First-principles data

According to DFT (PBEsol), tetragonal AlBN2 (P-4m2, No. 115) has a cell volume V of 32.26 Å³ and a number of atoms in the cell of 4. According to r2SCAN meta-GGA, cubic H9Zr8 (F-43m, No. 216) has a unit cell volume of 863.6 Å³ and a number of formula units Z of 4. According to LAK, GdAlO3 perovskite (Pnma) has a unit cell volume (Z = 4) of 211.2 Å³ and a volume per atom of 10.56 Å³. At the r2SCAN+rVV10 level, monoclinic ClF3Hf (P21/c, No. 14) shows a unit cell volume of 387.6 Å³ and a number of atoms in the cell of 20. At the MS0 level, trigonal Mg2S3TeZn2 (P3m1, No. 156) shows a cell volume V of 188.2 Å³ and a number of atoms in the cell of 8. At the DFT-LDA level, monoclinic Cl3CsPd (C2/m, No. 12) shows a unit-cell volume (20 atoms) of 575.1 Å³. At the r2SCAN meta-GGA level, DyRu2SiC (Cmcm) shows a volume of the conventional unit cell (Z = 4) of 297.8 Å³. At the AM05 level, Ga4PAsSb2 (Pmm2) shows a cell volume V of 203.1 Å³, a number of atoms in the cell of 8 and a volume per atom of 25.38 Å³. According to MACE-MPA-0 (machine-learned potential), L12 AuNi3 has a unit-cell volume (4 atoms) of 50.70 Å³. According to B3LYP, tetragonal AuGaTe2 (I-42d, No. 122) has a unit-cell volume of 512.3 Å³ and a number of formula units Z of 4. According to rev-vdW-DF2, MoReS4 (P-6m2) has a cell volume (6 atoms) of 106.0 Å³ and a volume per atom of 17.66 Å³. At the r2SCAN+rVV10 level, hexagonal Al2GeNi3Se4 (P63/mmc, No. 194) shows a unit cell volume of 388.0 Å³ and a number of formula units Z of 2. According to MACE-MPA-0 (machine-learned potential), tetragonal Cl2KRb (P4/mmm, No. 123) has a volume of the unit cell of 140.4 Å³ and a number of atoms in the cell of 4. At the r2SCAN meta-GGA level, monoclinic CdIrO6Sr2 (P21/c, No. 14) shows a unit cell volume of 271.4 Å³ and a number of atoms in the cell of 20. According to DFT (PBE), cubic HfO3Pb (Pm-3m, No. 221) has a cell volume (5 atoms) of 71.60 Å³ and a volume per atom of 14.32 Å³. According to rev-vdW-DF2, monoclinic B5InN6 (Cm, No. 8) has a cell volume V (Z = 2) of 212.7 Å³ and a volume per atom of 8.864 Å³.